compound; symmetry; functional; cell volume V [Å³]; number of atoms in the cell
ordered GaAs0.8Sb0.2; I-4m2, no. 119; PET-OMat-S (machine-learned potential); 500.5; 20